Simulation summary

crystal	symmetry	theory	result
CoRe₂O₈ (cobalt rhenium oxide)	P3̄m1, No. 164	r2SCAN+U+rVV10	unit cell volume 169.0 Å³; number of atoms in the cell 11
Sr₂AgP (strontium silver phosphide)	R3̄m, No. 166	r2SCAN+rVV10	unit cell volume (hexagonal axes) 387.6 Å³; number of formula units Z 3
Sc-Au-Ga compound Sc₂AuGa	P4/mmm, No. 123	DFT-r2SCAN	unit cell volume (Z = 1) 76.72 Å³
NiSrSO₆	P312, No. 149	r2SCAN+rVV10	unit cell volume 101.8 Å³; number of atoms in the cell 9
NiHfAs₂ (nickel hafnium arsenide)	Pnma, No. 62	DFT-PBEsol	unit cell volume 258.2 Å³; number of atoms in the cell 16
marcasite-type NiSe₂	-	DFT-PBEsol	unit cell volume (Z = 2) 103.5 Å³
V2Ni3PtSi6	Fmm2	DFT-r2SCAN	unit cell volume (Z = 4) 670.3 Å³; volume per atom 13.96 Å³
MgZr₂N (magnesium zirconium nitride)	R3m, No. 160	r2SCAN+rVV10	unit cell volume (hexagonal axes, Z = 3) 216.5 Å³
ordered ZnS₀.₆₂₅Se₀.₃₇₅	P3m1, No. 156	PBE+D3(BJ)	unit cell volume 331.9 Å³; number of atoms in the cell 16; volume per atom 20.75 Å³
LuVSe₄ (lutetium vanadium selenide)	I4₁/amd, No. 141	DFT-PBEsol	unit cell volume (Z = 4) 622.1 Å³
ordered ZnSe₀.₈Te₀.₂	I4̄m2, No. 119	DFT-PBEsol	unit cell volume (20 atoms) 468.2 Å³; volume per atom 23.41 Å³
K4CdCl6	R-3c	DFT-r2SCAN	unit cell volume (hexagonal axes, Z = 6) 1891 Å³; volume per atom 28.65 Å³